Calculated properties

[HSE06] LiSrP [P63/mmc]: volume of the conventional unit cell (6 atoms) = 132.4 Å³, volume per atom = 22.06 Å³
[PBEsol] NbTa4CrC6 [P2/m]: unit cell volume = 127.4 Å³, number of formula units Z = 1
[PBE] Fe3Ag3Ga2 [Pmmm]: unit cell volume (Z = 1) = 119.2 Å³, volume per atom = 14.90 Å³
[PET-MAD-S 1.6 (machine-learned potential)] Au2MgCa [R-3m]: cell volume (hexagonal axes) = 264.2 Å³, number of atoms in the cell = 12, volume per atom = 22.01 Å³
[HSE06+D3] cadmium arsenide [I41/acd]: unit-cell volume (Z = 32) = 3952 Å³
[HSE06] TiAgBaNaS4 [I-4]: unit cell volume = 397.9 Å³, number of formula units Z = 2
[r2SCAN] HgCa2 [Pnma]: unit cell volume = 374.5 Å³, number of atoms in the cell = 12
[LDA] AlCuMg4 [I422]: cell volume V = 226.8 Å³, number of atoms in the cell = 12